WC run on VPd2Au in Fmmm finished: magnetic moment per formula unit = 0.00 μB
PBE+D2 run on CrSBr in Pmmn finished: net moment = 3.0 μB per formula unit
r²SCAN run on Cu7O6 in P2/m finished: total magnetic moment = 0.00 μB/formula unit
r²SCAN+U run on Ac2CuPdO6 in P21/c finished: magnetic moment = 0.00 μB/formula unit
HSE06+D3 run on WTe2 in P63/mmc finished: magnetic moment per formula unit = 0.00 μB
r²SCAN run on ZrTa2B6 in P63/mmc finished: net magnetic moment = 0.00 μB per formula unit
HSE run on GaAlTeO6 in P-31c finished: total spin moment = 0.00 μB/formula unit
r²SCAN run on Na2CaP4O12 in P4/nbm finished: net magnetic moment = 0.00 μB/formula unit
r²SCAN run on PuHfNi2 in Amm2 finished: net moment per formula unit = 0.00 μB
GGA-PBE run on Nd2CoAl6 in Fm-3m (remark: 4f moments left out) finished: net magnetic moment per formula unit = 0.00 μB
r²SCAN+rVV10 run on CuSbS in Pnma finished: magnetic moment = 0.00 μB per formula unit
r²SCAN+rVV10 run on SrB6O10 in P31 finished: total spin moment per formula unit = 0.00 μB
r²SCAN+D4 run on (C4H8S2)(C2I2) in C2/m finished: magnetic moment per formula unit = 0.00 μB
TPSS run on Heusler FeCo2In in Fm-3m finished: net magnetic moment = 5.06 μB per formula unit
r²SCAN run on TbIr2B2 in Fddd (remark: 4f moments left out) finished: total magnetic moment = 0.00 μB/formula unit
GGA-PBE run on PtNi3 in Pmmm finished: total spin moment = 2.22 μB/formula unit
r²SCAN run on SrIrF6 in R-3 finished: total spin moment per formula unit = 1.00 μB
r²SCAN+rVV10 run on MnAuInTe3 in Pnma finished: net magnetic moment per formula unit = 4.16 μB
r²SCAN run on TiTaSnC in P63mc finished: net moment per formula unit = 0.00 μB
r²SCAN run on Ca4Cr3O10 in I4/mmm (remark: another spin order may be lower) finished: total magnetic moment per formula unit = 6.00 μB
r²SCAN+rVV10 run on double perovskite Ba2MnWO6 in Fm-3m finished: total magnetic moment per formula unit = 0.00 μB
r²SCAN run on Mg6Zn2NiO9 in P-3m1 finished: net moment per formula unit = 0.00 μB
r²SCAN+U run on Ni6GeO8 in Fm-3m finished: total magnetic moment = 0.00 μB/formula unit
r²SCAN+rVV10 run on InGaBi2 in P-4m2 finished: total magnetic moment = 0.00 μB per formula unit